Calculated properties

With r2SCAN, we obtain for Sc2Mg2CuAu2Zn (space group P-4m2) a lightness (L*) of 75, an a* coordinate in CIELAB color space of 6, a yellowness (b*) of 14 and a CIE 1976 a,b chroma of 15.
Calculations on tetragonal Sr2Pd4ZnGe3 (space group P-4m2) with r2SCAN yield a lightness (L*) of 83, an a* coordinate in CIELAB color space of -5, a yellowness (b*) of 12 and a CIE 1976 a,b chroma of 14.